## Ta4BeSi3As4 in P-42m
r2SCAN results
conventional cell volume (12 atoms): 189.1 Å³
volume per atom: 15.76 Å³

## rhombohedral Co2 Cs2 O5 in R32, rhombohedral
r2SCAN+U+rVV10 results
conventional cell volume (hexagonal axes): 584.0 Å³
number of formula units Z: 3
volume per atom: 21.63 Å³

## YCuAsP in P4/nmm
PBEsol results
conventional cell volume (8 atoms): 137.7 Å³

## Zr4NiSi4 in C2/m
r2SCAN results
conventional cell volume: 602.6 Å³
number of atoms in the cell: 36